GGA-PBEsol gives AgInSSe [I2<sub>1</sub>2<sub>1</sub>2<sub>1</sub>, #24] a unit cell volume (Z = 4) of 407.2 Å³. rigid-ion Morse (force field) gives TiO<sub>2</sub>(B) (remark: doubtful: it relaxed to a cell whose proportions differ from the given one's by over 8%) a unit-cell volume of 294.1 Å³ and a number of formula units Z of 8. GFN1-xTB (tight binding) predicts that B4P3N [P-43m] has a unit-cell volume of 82.70 Å³ and a number of formula units Z of 1. TM predicts that MnFe7 [Fm-3m] has a unit cell volume of 381.0 Å³ and a number of formula units Z of 4. GGA-PBEsol predicts that RuNi2Pb [Fm-3m] has a conventional cell volume of 223.3 Å³, a number of formula units Z of 4 and a volume per atom of 13.95 Å³. optB88-vdW gives RbLiSn<sub>2</sub>P<sub>2</sub> [P-3m1, #164] a unit cell volume of 161.2 Å³ and a number of atoms in the cell of 6. GGA-PBEsol predicts that Ba2Pt3CuSn4 [P-4m2] has a conventional cell volume (10 atoms) of 234.6 Å³. r2SCAN meta-GGA predicts that Rb<sub>2</sub>MgI<sub>3</sub>Cl [Immm, #71] has a unit cell volume of 544.9 Å³, a number of formula units Z of 2 and a volume per atom of 38.92 Å³.